crystal  symmetry  theory  result
La3Ni3Si (lanthanum nickel silicide)  C2/m  DFT (r2SCAN)  La 5d partial density of states at the Fermi level per eV per La atom 0.91; La 4f partial density of states at the Fermi level per eV per La atom 0.092; Ni 3d partial density of states at the Fermi level per eV per Ni atom 0.42; Si 3p partial density of states at the Fermi level per eV per Si atom 0.43
CoSn4  P4/mmm  DFT (r2SCAN)  Co 3d partial density of states at the Fermi level per eV per Co atom 0.70; Sn 5s partial density of states at the Fermi level per eV per Sn atom 0.069; Sn 5p partial density of states at the Fermi level per eV per Sn atom 0.24
Y3Sc intermetallic  P6_3/mmc  DFT (r2SCAN)  Y 4d partial density of states at the Fermi level per eV per Y atom 0.74; Sc 3d partial density of states at the Fermi level per eV per Sc atom 0.79
Pt2AuAl intermetallic  P4/mmm  DFT (r2SCAN)  Pt 5d partial density of states at the Fermi level per eV per Pt atom 0.18; Au 5d partial density of states at the Fermi level per eV per Au atom 0.11; Al 3p partial density of states at the Fermi level per eV per Al atom 0.20
Nb12AuSn3  Pmmm  DFT (r2SCAN)  Nb 4d partial density of states at the Fermi level per eV per Nb atom 1.45; Au 5d partial density of states at the Fermi level per eV per Au atom 0.37; Sn 5s partial density of states at the Fermi level per eV per Sn atom 0.025; Sn 5p partial density of states at the Fermi level per eV per Sn atom 0.27
TmFe6Sn6 intermetallic  P6/mmm  DFT (r2SCAN)  Tm 5d partial density of states at the Fermi level per eV per Tm atom 0.71; Fe 3d partial density of states at the Fermi level per eV per Fe atom 0.54; Sn 5s partial density of states at the Fermi level per eV per Sn atom 0.038; Sn 5p partial density of states at the Fermi level per eV per Sn atom 0.17
Y4Pt3Cu intermetallic  Pm  DFT (r2SCAN)  Y 4d partial density of states at the Fermi level per eV per Y atom 0.79; Pt 5d partial density of states at the Fermi level per eV per Pt atom 0.12; Cu 3d partial density of states at the Fermi level per eV per Cu atom 0.064
La2PtAu intermetallic  Amm2  DFT (r2SCAN)  La 5d partial density of states at the Fermi level per eV per La atom 1.06; La 4f partial density of states at the Fermi level per eV per La atom 0.11; Pt 5d partial density of states at the Fermi level per eV per Pt atom 0.12; Au 5d partial density of states at the Fermi level per eV per Au atom 0.053
La2ScAs2 (lanthanum scandium arsenide)  P4/mbm  r2SCAN+rVV10  La 5d partial density of states at the Fermi level per eV per La atom 0.89; La 4f partial density of states at the Fermi level per eV per La atom 0.10; Sc 3d partial density of states at the Fermi level per eV per Sc atom 1.63; As 4s partial density of states at the Fermi level per eV per As atom 0.011; As 4p partial density of states at the Fermi level per eV per As atom 0.077
LaY2Zn4Si4 (lanthanum yttrium zinc silicide)  Immm  DFT (r2SCAN)  La 5d partial density of states at the Fermi level per eV per La atom 0.58; La 4f partial density of states at the Fermi level per eV per La atom 0.056; Y 4d partial density of states at the Fermi level per eV per Y atom 0.58; Zn 3d partial density of states at the Fermi level per eV per Zn atom 0.013; Si 3p partial density of states at the Fermi level per eV per Si atom 0.16
YSc2Rh  Pnma  DFT (r2SCAN)  Y 4d partial density of states at the Fermi level per eV per Y atom 0.96; Sc 3d partial density of states at the Fermi level per eV per Sc atom 0.96; Rh 4d partial density of states at the Fermi level per eV per Rh atom 0.21
RuPdPt2  P4/mmm  DFT (r2SCAN)  Ru 4d partial density of states at the Fermi level per eV per Ru atom 1.86; Pd 4d partial density of states at the Fermi level per eV per Pd atom 1.01; Pt 5d partial density of states at the Fermi level per eV per Pt atom 0.90
LaIr3Al2 intermetallic  P6/mmm  DFT (r2SCAN)  La 5d partial density of states at the Fermi level per eV per La atom 0.59; La 4f partial density of states at the Fermi level per eV per La atom 0.089; Ir 5d partial density of states at the Fermi level per eV per Ir atom 0.54; Al 3p partial density of states at the Fermi level per eV per Al atom 0.36
V4W4Mo5 intermetallic  C2/m  DFT (r2SCAN)  V 3d partial density of states at the Fermi level per eV per V atom 0.55; W 5d partial density of states at the Fermi level per eV per W atom 0.30; Mo 4d partial density of states at the Fermi level per eV per Mo atom 0.32
CaMnRhSi2 (calcium manganese rhodium silicide)  I-4m2  DFT (r2SCAN)  Ca 3d partial density of states at the Fermi level per eV per Ca atom 0.22; Mn 3d partial density of states at the Fermi level per eV per Mn atom 0.50; Rh 4d partial density of states at the Fermi level per eV per Rh atom 0.40; Si 3p partial density of states at the Fermi level per eV per Si atom 0.23
La2Ni3IrGe4  P4mm  DFT (r2SCAN)  La 5d partial density of states at the Fermi level per eV per La atom 0.66; La 4f partial density of states at the Fermi level per eV per La atom 0.078; Ni 3d partial density of states at the Fermi level per eV per Ni atom 0.66; Ir 5d partial density of states at the Fermi level per eV per Ir atom 0.42; Ge 4s partial density of states at the Fermi level per eV per Ge atom 0.037; Ge 4p partial density of states at the Fermi level per eV per Ge atom 0.39